Computed values

Q: What does OFR2 give for LiMgLaPd2 (space group I-4m2) (-0.8% uniaxial strain along [100])?
A: The volume per atom is 19.9 Å3/atom.

Task: estimate the r2SCAN+U result for chromium trifluoride (space group Pnma, no. 62).
Answer: average electron effective mass 1.70 m₀

Task: estimate the DFT-r2SCAN result for Au5Si (space group P1).
Answer: EFG tensor eigenvalue Vzz for Si 1.72 ×10²¹ V/m² and Si quadrupolar asymmetry parameter ηQ 0.60

Q: What does DFT-r2SCAN give for BiAuPd (space group I4mm, no. 107)?
A: The Pd 4d PDOS per atom integrated over occupied states is 9.4, the barycentre of the filled part of the Pd 4d band referenced to the Fermi energy is -2.68 eV, the Au 5d PDOS per atom integrated over occupied states is 9.7, the barycentre of the filled part of the Au 5d band referenced to the Fermi energy is -4.62 eV, the Bi 6s PDOS per atom integrated over occupied states is 1.9 and the barycentre of the filled part of the Bi 6s band referenced to the Fermi energy is -11.06 eV.

Task: estimate the r2SCAN+rVV10 result for ZrV2Ga4 (space group I4/mmm).
Answer: bulk modulus K 130 GPa

Q: What does PBEsol + spin-orbit coupling give for AlNbIr2 (space group P4/mmm, no. 123)?
A: The maximum phonon energy is 49 meV.

Q: What does r2SCAN+rVV10 with HSE06 band edges give for a cubic CaO (100)/orthorhombic Na2PtO2 (010) junction, fit 2?
A: The VBM of CaO relative to Na2PtO2 is -0.924 eV and the CBM of CaO relative to Na2PtO2 is 1.20 eV.

Task: estimate the DFT-r2SCAN result for ScSi3N5 (space group P21/m).
Answer: ΔHf -1.41 eV per atom

Q: What does r2SCAN+rVV10 give for Ba6RhP2I3 (space group C2/m)?
A: The EFG tensor eigenvalue Vzz for Rh is -0.66 ×10²¹ V/m², the Rh quadrupolar asymmetry parameter ηQ is 0.01, the EFG tensor eigenvalue Vzz for P is 1.51 ×10²¹ V/m² and the P quadrupolar asymmetry parameter ηQ is 0.01.

Q: What does DFT-r2SCAN give for nickel beryllide (space group Pm-3m, no. 221)?
A: The per-axis rms displacement of Ni atoms from equilibrium at 298 K is 0.061 Å and the per-axis rms displacement of Be atoms from equilibrium at 298 K is 0.078 Å.

Task: estimate the r2SCAN + spin-orbit coupling result for hole carriers in SBT (space group Cmc2_1, no. 36).
Answer: S (300 K, doping 1e+18 cm⁻³) 761 μV/K, S (300 K, doping 1e+19 cm⁻³) 563 μV/K, S (300 K, doping 1e+20 cm⁻³) 367 μV/K and S (300 K, doping 1e+21 cm⁻³) 179 μV/K

Q: What does HSE12 give for GaZrSc (space group I4mm, no. 107)?
A: The computed band gap is 0.00 eV.